CaLa2Ru (space group P21/m) / r2SCAN meta-GGA / conventional cell volume: 273.8 Å³ / number of formula units Z: 2 / volume per atom: 34.22 Å³
AlRbBrCl₅ (space group P1) / vdW-DF3-opt1 / unit cell volume: 245.6 Å³ / number of formula units Z: 1
Re₂W₂S₄Te₃Se (space group Pm) / PBE+D3(BJ) / unit-cell volume: 240.4 Å³ / number of formula units Z: 1
Sn₂W (space group Fddd) / r2SCAN meta-GGA / unit cell volume: 1003 Å³ / number of formula units Z: 16 / volume per atom: 20.89 Å³
ScLiRb₂Cl₆ (space group Fm3̄m) / r2SCAN meta-GGA / cell volume: 1029 Å³ / number of formula units Z: 4 / volume per atom: 25.73 Å³
Ga₃V₅ (space group I4̄m2) / r2SCAN meta-GGA / volume of the conventional unit cell: 218.1 Å³ / number of atoms in the cell: 16
elpasolite-type AlNaRb₂F₆ / r2SCAN meta-GGA / volume of the unit cell (Z = 4): 566.0 Å³
SrTiO3 (space group Amm2) / PBE+U (remark: doubtful) / volume of the unit cell (Z = 2): 124.0 Å³
ZnCdCuO₃ (space group P3̄m1) / r2SCAN+rVV10 / cell volume (Z = 2): 126.3 Å³ / volume per atom: 10.53 Å³
Zn₃HgSSe₃ (space group P3m1) / DFT (PBEsol) / conventional cell volume (8 atoms): 184.1 Å³
BiAlS3 (space group P21/m) / MACE-MPA-0 (machine-learned potential) / unit cell volume (Z = 2): 236.4 Å³ / volume per atom: 23.64 Å³
lithium zinc niobate (space group Imma) / r2SCANh / unit cell volume (28 atoms): 304.6 Å³